Compound, Space group, Theory, Formation enthalpy [eV/atom]
Ag1 Zr2, No. 139, r²SCAN, -0.10